monoclinic Sr2Ca3P4 (P21/c) / r2SCAN with spin–orbit coupling (remark: The undoped crystal's own electrons and holes change the coefficient by 10 μV/K or more up to 10¹⁹ per cm³ at 900 K, and the second set's often at heavier doping and lower temperature too. Those values hang on the gap, and on giving electrons and holes the same relaxation time. r2SCAN usually makes a gap too narrow. HSE06 gives these bands a gap of 1.53 eV) / undoped Seebeck coefficient (best conducting, 600 K) 118 μV/K / undoped Seebeck coefficient (best conducting, 900 K) -4 μV/K / undoped Seebeck coefficient (second, 600 K) -847 μV/K / undoped Seebeck coefficient (second, 900 K) -622 μV/K / undoped Seebeck coefficient (third, 600 K) 370 μV/K / undoped Seebeck coefficient (third, 900 K) 268 μV/K
rhombohedral AgRhSe2 (R-3m) / r2SCAN with spin–orbit coupling (remark: The undoped crystal's own electrons and holes change the coefficient by 10 μV/K or more up to 10¹⁸ per cm³ at 300 K, up to 10²⁰ at 600 K and up to 10²⁰ at 900 K, and the second set's often at heavier doping and lower temperature too. Those values, of which some even have their sign reversed, hang on the gap, and on giving electrons and holes the same relaxation time. r2SCAN usually makes a gap too narrow. HSE06 gives these bands a gap of 0.70 eV) / undoped Seebeck coefficient (300 K) -491 μV/K / undoped Seebeck coefficient (600 K) -292 μV/K / undoped Seebeck coefficient (900 K) -230 μV/K
tetragonal AgCuIn2S4 (I-42m) / HSE06 with spin–orbit coupling / undoped Seebeck coefficient (600 K) -622 μV/K / undoped Seebeck coefficient (900 K) -401 μV/K
hexagonal Sr6GaN5 (P63/mcm) / r2SCAN with spin–orbit coupling (remark: The undoped crystal's own electrons and holes change the coefficient by 10 μV/K or more up to 10¹⁹ per cm³ at 600 K and up to 10²⁰ at 900 K, and the second set's often at heavier doping and lower temperature too. Those values, of which some even have their sign reversed, hang on the gap, and on giving electrons and holes the same relaxation time. r2SCAN usually makes a gap too narrow. HSE06 gives these bands a gap of 1.17 eV) / undoped Seebeck coefficient (300 K) -717 μV/K / undoped Seebeck coefficient (600 K) -414 μV/K / undoped Seebeck coefficient (900 K) -308 μV/K
Ba3GeO (Pnma) / r2SCAN with spin–orbit coupling (remark: The undoped crystal's own electrons and holes change the coefficient by 10 μV/K or more up to 10¹⁹ per cm³ at 600 K and up to 10²⁰ at 900 K, and the second set's often at heavier doping and lower temperature too. Those values hang on the gap, and on giving electrons and holes the same relaxation time. r2SCAN usually makes a gap too narrow. HSE06 gives these bands a gap of 0.57 eV) / undoped Seebeck coefficient (c, 300 K) 453 μV/K / undoped Seebeck coefficient (c, 600 K) 228 μV/K / undoped Seebeck coefficient (c, 900 K) 134 μV/K
tetragonal Ba2Ca2BiPO (I4mm) / HSE06 with spin–orbit coupling / undoped Seebeck coefficient (a, 900 K) 2 μV/K / undoped Seebeck coefficient (c, 300 K) -514 μV/K / undoped Seebeck coefficient (c, 600 K) -376 μV/K / undoped Seebeck coefficient (c, 900 K) -292 μV/K
tetragonal bismuth oxyselenide (I4/mmm) / HSE06 with spin–orbit coupling / undoped Seebeck coefficient (a, 600 K) -282 μV/K / undoped Seebeck coefficient (a, 900 K) -200 μV/K / undoped Seebeck coefficient (c, 600 K) -674 μV/K / undoped Seebeck coefficient (c, 900 K) -442 μV/K
BiCuMo2O8 (P1) / r2SCAN with spin–orbit coupling (remark: The undoped crystal's own electrons and holes change the coefficient by 10 μV/K or more up to 10¹⁸ per cm³ at 600 K and up to 10²⁰ at 900 K, and the second set's often at heavier doping and lower temperature too. Those values, of which some even have their sign reversed, hang on the gap, and on giving electrons and holes the same relaxation time. r2SCAN usually makes a gap too narrow. HSE06 gives these bands a gap of 1.65 eV; The holes are so heavy that they may hop rather than move in bands, which the calculation assumes) / undoped Seebeck coefficient (600 K) -489 μV/K / undoped Seebeck coefficient (900 K) -353 μV/K
Ti2TlC MAX phase / r2SCAN with spin–orbit coupling (remark: The undoped crystal's own electrons and holes change the coefficient by 10 μV/K or more up to 10²¹ per cm³ at 300 K, up to 10²¹ at 600 K and up to 10²¹ at 900 K, and the second set's often at heavier doping and lower temperature too. Those values hang on the overlap, and on giving electrons and holes the same relaxation time. r2SCAN can close a real gap. HSE06 gives these bands no gap) / undoped Seebeck coefficient (a, 300 K) 12 μV/K / undoped Seebeck coefficient (a, 600 K) 23 μV/K / undoped Seebeck coefficient (a, 900 K) 33 μV/K / undoped Seebeck coefficient (c, 300 K) -6 μV/K / undoped Seebeck coefficient (c, 600 K) -8 μV/K / undoped Seebeck coefficient (c, 900 K) -16 μV/K
SrGa2P2 (R-3m) / HSE06 with spin–orbit coupling / undoped Seebeck coefficient (300 K) 274 μV/K / undoped Seebeck coefficient (600 K) 92 μV/K / undoped Seebeck coefficient (900 K) 38 μV/K
Sr2Pb (Pnma) / r2SCAN with spin–orbit coupling (remark: The undoped crystal's own electrons and holes change the coefficient by 10 μV/K or more up to 10¹⁹ per cm³ at 600 K and up to 10²⁰ at 900 K, and the second set's often at heavier doping and lower temperature too. Those values, of which some even have their sign reversed, hang on the gap, and on giving electrons and holes the same relaxation time. r2SCAN usually makes a gap too narrow. HSE06 gives these bands a gap of 0.12 eV) / undoped Seebeck coefficient (a, 600 K) 54 μV/K / undoped Seebeck coefficient (b, 300 K) -501 μV/K / undoped Seebeck coefficient (b, 600 K) -354 μV/K / undoped Seebeck coefficient (b, 900 K) -283 μV/K
monoclinic Cu2HgSnTeSe3 (Cm) / r2SCAN with spin–orbit coupling (remark: The undoped crystal's own electrons and holes change the coefficient by 10 μV/K or more up to 10²⁰ per cm³ at 300 K, up to 10²⁰ at 600 K and up to 10²⁰ at 900 K, and the second set's often at heavier doping and lower temperature too. Those values, of which some even have their sign reversed, hang on the overlap, and on giving electrons and holes the same relaxation time. r2SCAN can close a real gap) / undoped Seebeck coefficient (best conducting, 300 K) -9 μV/K / undoped Seebeck coefficient (best conducting, 600 K) -26 μV/K / undoped Seebeck coefficient (best conducting, 900 K) -31 μV/K / undoped Seebeck coefficient (second, 300 K) -49 μV/K / undoped Seebeck coefficient (second, 600 K) -62 μV/K / undoped Seebeck coefficient (second, 900 K) -65 μV/K
ZnSnAs2 (R3m) / HSE06 with spin–orbit coupling / undoped Seebeck coefficient (a, 300 K) -36 μV/K / undoped Seebeck coefficient (a, 600 K) -31 μV/K / undoped Seebeck coefficient (a, 900 K) -46 μV/K / undoped Seebeck coefficient (c, 300 K) -35 μV/K / undoped Seebeck coefficient (c, 600 K) -103 μV/K / undoped Seebeck coefficient (c, 900 K) -154 μV/K
orthorhombic Ag2HgGeTe2S2 (Fmm2) / HSE06 with spin–orbit coupling / undoped Seebeck coefficient (c, 300 K) -724 μV/K / undoped Seebeck coefficient (c, 600 K) -391 μV/K / undoped Seebeck coefficient (c, 900 K) -291 μV/K
orthorhombic BaSrZnP2 (Cmc21) / r2SCAN with spin–orbit coupling (remark: The undoped crystal's own electrons and holes change the coefficient by 10 μV/K or more up to 10¹⁸ per cm³ at 900 K, and the second set's often at heavier doping and lower temperature too. Those values hang on the gap, and on giving electrons and holes the same relaxation time. r2SCAN usually makes a gap too narrow. HSE06 gives these bands a gap of 1.28 eV) / undoped Seebeck coefficient (a, 600 K) -301 μV/K / undoped Seebeck coefficient (a, 900 K) -267 μV/K / undoped Seebeck coefficient (b, 600 K) 139 μV/K / undoped Seebeck coefficient (b, 900 K) 99 μV/K / undoped Seebeck coefficient (c, 600 K) -118 μV/K
monoclinic Ge3SeS2 (P21/m) / r2SCAN with spin–orbit coupling (remark: The undoped crystal's own electrons and holes change the coefficient by 10 μV/K or more up to 10¹⁸ per cm³ at 600 K and up to 10¹⁹ at 900 K, and the second set's often at heavier doping and lower temperature too. Those values, of which some even have their sign reversed, hang on the gap, and on giving electrons and holes the same relaxation time. r2SCAN usually makes a gap too narrow. HSE06 gives these bands a gap of 0.88 eV) / undoped Seebeck coefficient (third, 300 K) -392 μV/K / undoped Seebeck coefficient (third, 600 K) -205 μV/K / undoped Seebeck coefficient (third, 900 K) -194 μV/K